Simulation summary

| Compound | Symmetry | Theory | low-frequency dielectric constant | experiment |
|---|---|---|---|---|
| lithium fluoride | Fm-3m | DFT (r2SCAN) | 8 | static permittivity 8.9 (cubic) |